Simulation summary

Compound; Space group; Theory; E above hull [meV per atom]; Crystal binding energy relative to isolated atoms [eV atom⁻¹]; DOS(E_F) [per eV per atom]; γ_band [mJ/(mol K²)]; Density [g/cm3]
Ca4AgInN2; Amm2; r2SCAN meta-GGA; 31; 3.65; 0.24; 4.56; 4.00
hexagonal Sr3NiIn3Ge2; P-62m; r2SCAN meta-GGA; 103; 3.29; 0.37; 7.92; 5.99